{"compound": "TcGa31Sn7Sb16AsTe8", "space_group": "Cm", "method": "r2SCAN+rVV10", "unit cell volume (128 atoms) [Å³]": 3668, "volume per atom [Å³]": 28.66}
{"compound": "orthorhombic cobalt hydride Co2H", "space_group": "Pnnm", "method": "PBE", "unit cell volume (Z = 2) [Å³]": 47.34}
{"compound": "monoclinic Al3As2GaInP3", "space_group": "Cm", "method": "r²SCAN", "conventional cell volume (20 atoms) [Å³]": 446.9}
{"compound": "KNa2POS3", "space_group": "Cm", "method": "LDA", "conventional cell volume (16 atoms) [Å³]": 322.9}
{"compound": "orthorhombic vanadium niobium oxide VNbO4", "space_group": "Cmmm", "method": "PBEsol", "conventional cell volume [Å³]": 129.2, "number of formula units Z": 2, "volume per atom [Å³]": 10.77}
{"compound": "trigonal BMoTe3", "space_group": "P-3m1", "method": "r2SCAN+D4", "volume of the conventional unit cell (10 atoms) [Å³]": 239.4, "volume per atom [Å³]": 23.94}
{"compound": "cubic intermetallic MgWRh2", "space_group": "Fm-3m", "method": "r²SCAN", "unit cell volume [Å³]": 237.8, "number of atoms in the cell": 16, "volume per atom [Å³]": 14.86}
{"compound": "rhombohedral MgO8S2Sr", "space_group": "R-3", "method": "PBEsol", "volume of the conventional unit cell (hexagonal axes) [Å³]": 421.5, "number of formula units Z": 3}
{"compound": "AgInGa", "space_group": "Fmmm", "method": "r²SCAN", "unit cell volume [Å³]": 488.9, "number of atoms in the cell": 24}
{"compound": "hexagonal strontium indium gallium arsenide Sr3In4Ga2As6", "space_group": "P63mc", "method": "r²SCAN", "cell volume [Å³]": 814.8, "number of formula units Z": 2}
{"compound": "triclinic Cd2CuO8P2", "space_group": "P-1", "method": "r2SCAN+U", "volume of the conventional unit cell [Å³]": 164.2, "number of atoms in the cell": 13}
{"compound": "tetragonal intermetallic Ni3Ga", "space_group": "I4/mmm", "method": "r2SCAN+rVV10", "cell volume (Z = 2) [Å³]": 87.56, "volume per atom [Å³]": 10.95}
{"compound": "BaSrPtO3", "space_group": "C2/m", "method": "vdW-DF2", "volume of the unit cell [Å³]": 430.1, "number of atoms in the cell": 24, "volume per atom [Å³]": 17.92}
{"compound": "monoclinic CdCuLiS2Se2Si", "space_group": "Pc", "method": "r2SCAN+rVV10", "cell volume (16 atoms) [Å³]": 337.3, "volume per atom [Å³]": 21.08}
{"compound": "tetragonal zinc orthosilicate", "space_group": "I4/mmm", "method": "MACE-MPA-0 (machine-learned potential)", "conventional cell volume [Å³]": 133.0, "number of formula units Z": 2}
{"compound": "tetragonal intermetallic Ir2Cu", "space_group": "I4/mmm", "method": "r2SCAN+SOC", "unit-cell volume (6 atoms) [Å³]": 81.18}